Calculated properties

Task: estimate the r2SCAN shifted to the HSE06 gap result for Li2CaSnS4 (I-42m).
Answer: long-wavelength index of refraction 2.20, high-frequency relative permittivity 4.84, refractive index at a wavelength of 589 nm 2.29, long-wavelength refractive-index anisotropy 0.055, Δn at 589 nm 0.065 and Abbe no. 17

Q: What does DFT-r2SCAN give for a (10-12) slab of TbPt3Zn2 (P63/mmc, #194)?
A: The E_vac − EF is 3.65 eV.

Q: What does the study of a defect (r2SCAN, against HSE06's band edges) give for an interstitial F atom in cubic BaZrO3?
A: The formation energy of the defect with the Fermi level at mid-gap, under growth conditions that favour it is 2.05 eV and the interstitial formation energy at mid-gap (elemental reference) is -1.39 eV.

Task: estimate the r2SCAN+rVV10 result for YRhOsS5 (P63mc).
Answer: atomic volume 19.3 Å^3/atom

Q: What does DFT-r2SCAN give for CuAl2CrTi2S8 (Cm, #8) (at 300 K)?
A: The frequency at 50% cumulative lattice thermal conductivity is 51 cm⁻¹ and the frequency at 90% cumulative lattice thermal conductivity is 94 cm⁻¹.

Task: estimate the r2SCAN with spin–orbit coupling result for Ag6SbAsS6 (R3, #146).
Answer: relaxation-time-normalized electrical conductivity of the undoped crystal parallel to the a axis at 600 K 3.4e-05 ×10¹⁸ per Ω m s, relaxation-time-normalized electrical conductivity of the undoped crystal parallel to the a axis at 900 K 0.0035 ×10¹⁸ per Ω m s, undoped electrical conductivity over relaxation time along the c axis at 600 K 2.5e-05 ×10¹⁸ per Ω m s and undoped electrical conductivity over relaxation time along the c axis at 900 K 0.0026 ×10¹⁸ per Ω m s

Task: estimate the r2SCAN+rVV10 result for Fm-3m NdSe(100) deposited on P-1 HfZrO4(101) [baddeleyite (-101)] (remark: this method failed a lab check: work of separation).
Answer: work of separation (WoS) 1.14 J/m2

Task: estimate the PBEsol+DMFT result for NaLi2MoF6 (R-3, #148) (-1.5% uniaxial strain along [0001]).
Answer: maximum dynamically screened moment of a d shell in the paramagnetic state 2.875 μB and max. d-shell μ_inst 2.967 μB

Task: estimate the DFT-r2SCAN result for CsFeSiO4 (Imm2, #44).
Answer: net magnetization 0.00 Bohr magnetons per atom

Task: estimate the DFT-r2SCAN result for Rb2Hg3Se2S2 (Pbcn).
Answer: shear modulus 9 GPa and modulus of elasticity 24 GPa

Q: What does DFT-r2SCAN give for PrMo2Si2C (P4/mmm, #123) (remark: 4f levels left out)?
A: The computed E_gap is 0.00 eV.

Task: estimate the r2SCAN and r2SCAN+rVV10 result for HgBeTe2 (I-42d, #122) (remark: signs depend on the cell's orientation).
Answer: electro-optic coefficient r63 -9.39 pm/V and electro-optic coefficient r41 -6.14 pm/V